Compound	Symmetry	Case	Functional	Remark	Result
C4H14Br2N2	P21/c	-	r2SCAN+rVV10	-	44 component of the elastic stiffness tensor in Voigt notation 7.2 GPa; 55 component of the elastic stiffness tensor in Voigt notation 6.1 GPa; 66 component of the elastic stiffness tensor in Voigt notation 5.4 GPa; 15 component of the elastic stiffness tensor in Voigt notation -0.6 GPa; 25 component of the elastic stiffness tensor in Voigt notation -2.3 GPa; 35 component of the elastic stiffness tensor in Voigt notation -2.2 GPa
ScPdAuGa	F4̄3m	-	DFT-r2SCAN	metallic, and in good metals electrons carry most of the heat	Pugh's ratio B/G 10.0; longitudinal sound velocity 3.77 km/s; transverse speed of sound 1.12 km/s; average sound velocity 1.28 km/s; T_Debye 148 K; glass limit of κ_lat 0.51 W/(m K)
Pd₃Pt₂Sb₂	C2/m	-	DFT-r2SCAN	-	electronic DOS at the Fermi energy 0.40 per eV per atom
ZnGaIO₆	P4₂nm	-	r2SCAN+rVV10	-	E_form -1.2 eV/atom
Ga₃IO₈	P2	-	G₀W₀@r2SCAN (with r2SCAN's spin-orbit coupling added)	-	theoretical minimum direct band gap (G0W0+SOC) 2.56 eV; theoretical minimum direct gap minus fundamental gap from G0W0 with spin-orbit coupling 0.00 eV
LaBiSe	P4/nmm	-	r2SCAN+rVV10	-	ε2 at 0.5 eV excluding the intraband (Drude) term 16; ε2 at 0.75 eV excluding the intraband (Drude) term 9.6; ε2 at 1 eV excluding the intraband (Drude) term 5.2; ε2 at 1.25 eV excluding the intraband (Drude) term 3.7; ε2 at 1.5 eV excluding the intraband (Drude) term 3.0; ε2 at 2 eV excluding the intraband (Drude) term 5.1
PtO₂	R3̄m	-	rVV10	-	volume 12 Å3/atom
GaAlSe₃	Cmc2₁	-	rev-vdW-DF2	-	electron band mass 0.13 m_0
Zr₆Ru₅Pd	Immm	(001) face, 13.8 Å thick	DFT-HSE06	doubtful: it includes the strain energy of another functional's geometry	surface energy γ 2.2 J m-2
La₅Ni₆In₁₁	Cmmm	(110) face, In termination above La and Ni	DFT-r2SCAN	-	work function Φ 3.4 eV
Ta2Ti2GeSi	P4mm	+1.5% shear strain between [110] and [001]	DFT-HSE06	-	theoretical band-gap energy 0.0 eV
Co3CuAl4	Im-3m	(110) surface	DFT-r2SCAN	-	surface energy γ 1.9 J m-2
Sn₅O₆	P2₁/c	hole carriers	HSE06 + SOC	-	Seebeck coefficient S at T = 600 K and doping concentration 1e+18 cm⁻³ 661 μV/K; Seebeck coefficient S at T = 600 K and doping concentration 1e+19 cm⁻³ 464 μV/K; Seebeck coefficient S at T = 600 K and doping concentration 1e+20 cm⁻³ 270 μV/K; Seebeck coefficient S at T = 600 K and doping concentration 1e+21 cm⁻³ 95 μV/K
CeAgF₅	C2/c	-	DFT-HSE06	-	theoretical band-gap energy 2.4 eV
NbPt₂Cu	Pmmn	-	DFT-r2SCAN	-	Nb 4d orbital occupancy per atom 4.2; Nb 4d-band center vs. EF (occupied states) -3.52 eV; Pt 5d orbital occupancy per atom 8.9; Pt 5d-band center vs. EF (occupied states) -4.19 eV; Cu 3d orbital occupancy per atom 9.7; Cu 3d-band center vs. EF (occupied states) -3.22 eV
Ag5Au6Zn	Cmmm	-	DFT-r2SCAN	-	mean imaginary dielectric constant ε₂ due to interband transitions at wavelengths of 800 to 2500 nm 13